Computed values

O6 Pd1 Se2 Sr1 (C2/c) by r²SCAN -> unit cell volume (40 atoms) 636.4 Å³
NbZr3O8 (Pmmm) by MACE-MPA-0 (machine-learned potential) -> unit cell volume (12 atoms) 134.3 Å³